TiSe3 (titanium selenide) (Cmcm, no. 63); rev-vdW-DF2; unit cell volume 344.2 Å³; number of formula units Z 4
BaCaAu4Si4 (Cmmm); PBEsol; volume of the unit cell (20 atoms) 391.9 Å³; volume per atom 19.59 Å³
Hg2SnCl6 (C2/m); r2SCAN+rVV10; unit cell volume (18 atoms) 524.9 Å³
Tl2RhCl2Br4 (C2/m); r2SCAN; cell volume V (Z = 2) 501.8 Å³